Compound  Symmetry  Method  Remark  Result
LaCeFe2O6  Pmc21  HSE06  -  net magnetic moment 0.00 μB per formula unit
K2YGaTe4  I-4  r2SCAN  -  magnetic moment 0.00 μB/formula unit
Fe3Pt3Sb2As  P-6  HSE06  another spin order may be lower  total magnetic moment 8.80 μB/formula unit
Ni3C  R-3c  r2SCAN  -  total spin moment 0.00 μB/formula unit
ZrTaWTc3  P3m1  r2SCAN  -  magnetic moment per formula unit 0.00 μB
Zr4TiSi3  I4/mcm  r2SCAN  the magnetic order is undecided  net moment 2.50 μB/formula unit
CrBiO3  Pm-3m  LDA  not the ground state  net moment per formula unit 2.89 μB
HfNb2C3  C2/m  r2SCAN  -  net moment 0.00 μB/formula unit